Computed values

PBEsol gives Ir2NiCu3 [P-3m1, #164] (remark: another spin order may be lower) a total magnetic moment of 1.06 μB/formula unit.

r2SCAN gives Ge4NbWN8 [Pmma, #51] a total magnetic moment of 0.00 μB/formula unit.

PBE predicts that FeCo2Ni4Au [Pmm2, #25] (remark: another spin order may be lower) has a total magnetic moment of 8.47 μB/formula unit.

r²SCANh gives Ca7Ta16PoO48 [Pm] a total magnetic moment of 0.00 μB/formula unit.

PBE gives Ti2CrN3 [Immm, #71] a total magnetic moment of 1.97 μB/formula unit.

r²SCAN+rVV10 gives Sc3Zr2ZnSb3 [P6_3/mcm, #193] (remark: the magnetic order is undecided) a total magnetic moment of 0.68 μB/formula unit.

r2SCAN gives Ba3Er2O6 [Cmce, #64] (remark: 4f moments left out) a total magnetic moment of 0.00 μB/formula unit.

r²SCAN+rVV10 predicts that Ba3GeO [Pm-3m, #221] has a total magnetic moment of 0.00 μB/formula unit.

r²SCAN+rVV10 gives Zn3As2Se6 [I-43m] a total magnetic moment of 0.00 μB/formula unit.

r2SCAN predicts that ZnAl2GeN4 [Pc] has a total magnetic moment of 0.00 μB/formula unit.

PBE predicts that LiCu3TiS4 [P-43m] has a total magnetic moment of 0.00 μB/formula unit.

r2SCAN predicts that Sc3Fe4Ge4 [Immm, #71] has a total magnetic moment of 0.00 μB/formula unit.

r2SCAN predicts that Y4ScIn2 [R-3m, #166] has a total magnetic moment of 2.83 μB/formula unit.

r2SCAN predicts that La2CuGaO6 [R-3] has a total magnetic moment of 0.00 μB/formula unit.

r²SCAN+rVV10 gives NaCuTe2 [I-4m2, #119] a total magnetic moment of 0.00 μB/formula unit.

r²SCAN+U+rVV10 gives K5Fe3Cl12 [Fmm2] a total magnetic moment of 0.00 μB/formula unit.